formula; space group; functional; r²SCAN energy gap without spin-orbit interaction [eV]
BiSc2TaO8; Cmmm; DFT-r2SCAN; 0.91
C16H21N3; Cc, #9; DFT-r2SCAN; 3.26
α-magnesium hydride; P4_2/mnm, #136; DFT-r2SCAN; 4.38
CsGaBr3; P2_1/c, #14; DFT-r2SCAN; 3.70